Calculated properties

Sr4BiSbN [Cmcm, #63] | r²SCAN+rVV10 | total spin moment: 0.22 μB/formula unit
Pb3Ti2O7 [Pmmn] | r²SCAN+rVV10 | total spin moment: 0.00 μB/formula unit
VCu2Ni [I-4m2, #119] | LDA (remark: another spin order may be lower) | total spin moment: 0.84 μB/formula unit
TlZnF3 [Pm-3m, #221] | r2SCAN | total spin moment: 0.00 μB/formula unit
TiAu5 [Cmmm, #65] | PBEsol+SOC (remark: another spin order may be lower) | total spin moment: 0.61 μB/formula unit
La6CoNi6Al16 [Fm-3m, #225] | PBE | total spin moment: 0.00 μB/formula unit
La2Co2Br [P-6m2, #187] | r2SCAN | total spin moment: 2.61 μB/formula unit
LiSrBi [Pnma, #62] | r²SCAN+rVV10 | total spin moment: 0.00 μB/formula unit
LiHS [Ama2, #40] | vdW-DF3-opt2 | total spin moment: 0.00 μB/formula unit
CuNiRu2O6 [R3, #146] | r²SCAN+U | total spin moment: 3.0 μB/formula unit
spinel CdAl2S4 | r2SCAN | total spin moment: 0.00 μB/formula unit
Nb2Pd3Se8 [Pbam, #55] | HSE06 | total spin moment: 0.00 μB/formula unit
Li8VO5F [P6_3, #173] | PBE+U (remark: another spin order may be lower) | total spin moment: 2.00 μB/formula unit
CoNiSi [F-43m] | r2SCAN (remark: another spin order may be lower) | total spin moment: 1.87 μB/formula unit
Ca8La8Fe8Sn7RuO48 [P1, #1] | HSEsol (remark: the magnetic order is undecided) | total spin moment: 2.00 μB/formula unit
ZrMnSi [Pnma] | PBEsol | total spin moment: 0.00 μB/formula unit
VWSe2Te2 [P3m1, #156] | SCAN+rVV10 (remark: another spin order may be lower) | total spin moment: 0.99 μB/formula unit
NaBC5 [Imm2, #44] | r2SCAN | total spin moment: 0.00 μB/formula unit
NiAgPd2Au2 [P3m1, #156] | WC | total spin moment: 0.40 μB/formula unit
BaCuMnSe3 [Cmcm, #63] | r2SCAN | total spin moment: 4.03 μB/formula unit
Ti4MnSe8 [R-3m, #166] | HSE06 (remark: other calculations of this phase find no net moment) | total spin moment: 5.00 μB/formula unit
KLiBa2B12Se2 [Imm2] | r2SCAN | total spin moment: 0.00 μB/formula unit
Bi2MnCrO6 [P1] | r²SCAN+U | total spin moment: 7.0 μB/formula unit
Co2RuAlC [P4/mmm, #123] | r2SCAN | total spin moment: 0.00 μB/formula unit
Ba4(O2)Br6 [P6_3mc, #186] | r²SCAN+rVV10 | total spin moment: 0.00 μB/formula unit
Y7Sb3Se6 [P-31m, #162] | r²SCAN+rVV10 | total spin moment: 0.00 μB/formula unit
full-Heusler MnNi2Ge | PBEsol | total spin moment: 3.81 μB/formula unit
In4GeS3 [I4/mmm, #139] | r2SCAN | total spin moment: 0.00 μB/formula unit
CsFeTiO4 [Pmma, #51] | r²SCAN+U | total spin moment: 0.00 μB/formula unit
Cu2Ga2SeS3 [C2, #5] | r2SCAN | total spin moment: 0.00 μB/formula unit
RbW5ReAsTe7 [P1, #1] | r2SCAN | total spin moment: 0.00 μB/formula unit
Er3RuC4 [Immm, #71] | r2SCAN (remark: 4f moments left out) | total spin moment: 0.00 μB/formula unit